Simulation summary

When the (112) surface of Cs2(O2)Br (C2/m) is calculated with r²SCAN+rVV10, the surface formation energy is 0.24 J/m2.